| formula | symmetry | theory | bulk modulus B [GPa] |
|---|---|---|---|
| orthorhombic Ca4Al5Si6 | Cmc21 | r²SCAN | 62 |